mercury plutonium fluoride (Hg2PuF4) (space group C2/m, monoclinic) by r2SCAN meta-GGA => E above hull 125 meV per atom, cohesive energy of the solid 3.76 eV/atom, N(E_F) 0.50 per eV per atom, band-structure Sommerfeld coefficient γ_band 8.19 mJ/(mol K²), calculated density 6.63 g/cm^3, formation energy per atom including spin-orbit coupling -2.651 eV/atom
Nb-Mo compound Nb15Mo (space group Cmmm, orthorhombic) by r2SCAN meta-GGA => E above hull 6 meV per atom, cohesive energy of the solid 6.39 eV/atom, N(E_F) 1.30 per eV per atom, band-structure Sommerfeld coefficient γ_band 49.0 mJ/(mol K²), calculated density 8.66 g/cm^3
Ti-Ta-Zn compound Ti6TaZn5 (space group Immm, orthorhombic) by r2SCAN meta-GGA => E above hull 49 meV per atom, cohesive energy of the solid 3.79 eV/atom, N(E_F) 0.73 per eV per atom, band-structure Sommerfeld coefficient γ_band 20.6 mJ/(mol K²), calculated density 7.00 g/cm^3, formation energy per atom including spin-orbit coupling -0.173 eV/atom
KGaGeTe3 (space group Cmcm) by r²SCAN+rVV10 => E above hull 39 meV per atom, cohesive energy of the solid 3.13 eV/atom, N(E_F) 0.019 per eV per atom, band-structure Sommerfeld coefficient γ_band 0.24 mJ/(mol K²), calculated density 5.02 g/cm^3, formation energy per atom including spin-orbit coupling -0.536 eV/atom
Hf-Co-In compound Hf4Co2In5 (space group P2/m, monoclinic) by r2SCAN meta-GGA => E above hull 0.0 meV per atom, cohesive energy of the solid 4.60 eV/atom, N(E_F) 0.28 per eV per atom, band-structure Sommerfeld coefficient γ_band 7.3 mJ/(mol K²), calculated density 10.7 g/cm^3, formation energy per atom including spin-orbit coupling -0.346 eV/atom
Eu-Cu-Au-Bi compound Eu2CuAuBi2 (space group P3m1, trigonal) by r²SCAN+rVV10 => E above hull 45 meV per atom, cohesive energy of the solid 3.68 eV/atom, N(E_F) 0.14 per eV per atom, band-structure Sommerfeld coefficient γ_band 1.92 mJ/(mol K²), calculated density 10.34 g/cm^3, formation energy per atom including spin-orbit coupling -0.689 eV/atom
Co2NbGa (space group P63/mmc) by r2SCAN meta-GGA => E above hull 122 meV per atom, cohesive energy of the solid 4.90 eV/atom, N(E_F) 0.27 per eV per atom, band-structure Sommerfeld coefficient γ_band 2.52 mJ/(mol K²), calculated density 8.55 g/cm^3
TiRh3Al2 (space group P4/mmm) by r2SCAN meta-GGA => E above hull 65 meV per atom, cohesive energy of the solid 5.74 eV/atom, N(E_F) 0.64 per eV per atom, band-structure Sommerfeld coefficient γ_band 9.00 mJ/(mol K²), calculated density 8.22 g/cm^3